First-principles data

| compound | symmetry | system | method | result |
|---|---|---|---|---|
| MoSeS | P-6m2 | temperature: 300 | Boltzmann equation in r2SCAN+D4 | mean lattice thermal conductivity at 300 K by the Boltzmann equation in r2SCAN 46.66 W/(m K); lattice thermal conductivity in its worst direction at 300 K by the Boltzmann equation in r2SCAN 1.15 W/(m K); ratio of the lattice thermal conductivity in r2SCAN with dispersion forces at 300 K in the best direction to that in the worst 60.4; mean width of the phonons, as a share of their frequency, in r2SCAN with dispersion forces at 300 K 0.3 %; share of the lattice thermal conductivity that is tunnelling between modes at 300 K by the Boltzmann equation in r2SCAN 0.00 % |
| rhombohedral Cu3Au3Nb2Te8 (copper gold niobium telluride) | R3m | temperature: 300 | Boltzmann equation in r2SCAN | mean lattice thermal conductivity at 300 K by the Boltzmann equation in r2SCAN 1.99 W/(m K); lattice thermal conductivity in its worst direction at 300 K by the Boltzmann equation in r2SCAN 1.94 W/(m K); ratio of the best direction's lattice thermal conductivity to the worst's at 300 K by the Boltzmann equation in r2SCAN 1.07; mean width of the phonons, as a share of their frequency, at 300 K by the Boltzmann equation in r2SCAN 2.55 %; share of the lattice thermal conductivity that is tunnelling between modes at 300 K by the Boltzmann equation in r2SCAN 2.54 % |